Computed values

| crystal | symmetry | case | method | remark | result |
|---|---|---|---|---|---|
| chalcopyrite MgSiAs2 | I-42d | Si on As's site | DD-RSH-CAM | - | charge-state transition level (0/1+) referenced to the VBM 0.32 eV; charge-state transition level (0/1+) under the CBM 1.61 eV; charge-state transition level (1−/0) referenced to the VBM 0.92 eV; charge-state transition level (1−/0) under the CBM 1.00 eV |
| potassium permanganate (KMnO4) | Pnma | (0 0 1)-oriented surface, outermost layer O, subsurface O and K | r2SCAN | - | surface relaxation Δz of the outer O atoms (relative to the slab center, outward positive) -0.04 Å |
| NaNb0.25Ta0.75O3/Ba0.5Ca0.5Sn0.75Ge0.25O3 heterojunction, (001) orientation, at the in-plane lattice constant of NaNb0.25Ta0.75O3 | - | - | a dielectric-dependent hybrid + spin-orbit coupling | - | valence band step from Ba0.5Ca0.5Sn0.75Ge0.25O3 to NaNb0.25Ta0.75O3 0.208 eV; theoretical Eg(NaTa0.75Nb0.25O3) 4.14 eV; theoretical Eg(Ba0.5Ca0.5Sn0.75Ge0.25O3) 4.12 eV |
| film of Zr2Si(211) on ZrGeTe4(010) | - | - | r²SCAN+rVV10 | - | smallest cross-interface atomic separation 2.69 Å; interface dipole barrier -0.187 eV |
| Au2PdMn | P4/mmm | - | r2SCAN | - | formation energy from the elements -0.36 eV per atom |
| HgSiN2 | Pna2_1 | - | r2SCAN | - | bulk modulus B 187 GPa |
| Sc4AsTe4 | C2/m | - | r²SCAN+rVV10 | - | colour parameter L* 68; CIE a* -2; colour coordinate b* 4; colour coordinate C* (CIELAB) 5 |
| ZrTiSn | P4/nmm | - | r2SCAN | - | average volume per atom 21.1 Å³ per atom |
| Ba3Te2O9 | P6_3/mmc | Na-on-Ba substitution (Na_Ba) | the study of a defect (r²SCAN, along one configuration coordinate) | - | defect luminescence FWHM at 300 K 0.75 eV; defect Huang-Rhys factor S 24.6 |
| Zn2Ag6Mg | C2/c | - | r2SCAN | - | Ag 4d orbital occupancy per atom 9.9; centre of gravity of the occupied Ag 4d states with respect to the Fermi energy -5.17 eV; Zn 3d orbital occupancy per atom 10; centre of gravity of the occupied Zn 3d states with respect to the Fermi energy -7.72 eV |
| Sc2Y2O | P4/mmm | - | r2SCAN | - | bulk modulus B 69 GPa |
| Mg3CaSiN4 | I4_1/a | Ca monovacancy (V_Ca) | DD-RSH-CAM | further charges may be stable | charge-state transition level (2−/1−) referenced to the VBM 1.41 eV; charge-state transition level (2−/1−) under the CBM 2.94 eV |
| Zn6Ac2Si3 | P-62m | - | r2SCAN | - | Ac 6d orbital occupancy per atom 2.8; centre of gravity of the occupied Ac 6d states with respect to the Fermi energy -3.41 eV; Ac 5f orbital occupancy per atom 0.6; centre of gravity of the occupied Ac 5f states with respect to the Fermi energy -3.57 eV; Zn 3d orbital occupancy per atom 10; centre of gravity of the occupied Zn 3d states with respect to the Fermi energy -8.06 eV |
| magnesium titanate (MgTiO3) | P-1 | (1 0 0)-oriented surface, slab thickness = 20.1 Å | LDA | - | surface electron affinity χ 2.21 eV |
| GeSi7 | P-43m | Sb-on-Ge substitution (Sb_Ge), optimal growth conditions for forming the defect | r²SCAN with HSE06 band edges | - | E_form (EF at midgap) 0.65 eV |
| titanium diphosphide (TiP2) | Pnma | - | derived from VASP (r²SCAN) and from the RPA on formation and cohesion (on r²SCAN's orbitals) | - | formation energy difference (RPA − DFT) 0.05 eV per atom |
| MgK2GeSe4 | I-42m | - | AFQMC on cohesion (with the RPA's size correction) | - | AFQMC cohesive energy 3.368 eV per atom; relative correlation contribution to the cohesive energy 39 % |
| film of Ti2Se(010) on Ag2SiS3(10-1) | - | - | r²SCAN+rVV10 | this method failed a lab check: work of separation | work of separation per unit area 2.18 J m⁻² |
| CeLa2Na3S6 | C2/m | - | r²SCAN+rVV10 | - | out-of-plane (⊥ ab) electron effective mass m* 0.77 m_e; electron effective mass along [100] 0.98 m_e; electron effective mass me* along the b direction 0.99 m_e |
| MoBi2O6 | Pbca | - | r2SCAN | has imaginary modes | high-frequency relative permittivity 7.98; index of refraction 2.83; birefringence 0.251; reflectance R (hν < Eg) 0.228; electronic polarizability 20.0 Å³ per formula unit; maximum polar-mode LO frequency ωLO 762 cm-1 |
| perovskite-type rubidium niobate | Amm2 | - | r2SCAN | - | Vzz(Rb) 0.39 ×10²¹ V/m²; EFG asymmetry parameter η at the Rb site 0.18; magnitude of e²qQ/h at the Rb site 1.24 MHz; highest nuclear quadrupole resonance frequency of rubidium 0.625 MHz; Vzz(Nb) -6.84 ×10²¹ V/m²; EFG asymmetry parameter η at the Nb site 0.58 |
| Zn3RuLa2 | R-3m | - | r2SCAN | - | ε′(633 nm) -3.3; imaginary permittivity ε″ at 633 nm 23 |
| sodium yttrium sulfide (NaYS2) | R-3m | - | HSE06+BSE | - | binding energy of the first direct exciton 0.553 eV; optical gap (lowest bright exciton) 3.543 eV; index of refraction at 589 nm (excitons included) 2.471 |
| SnLaBa | I4/mmm | - | r2SCAN | - | ε′(633 nm) 6.1; imaginary permittivity ε″ at 633 nm 12 |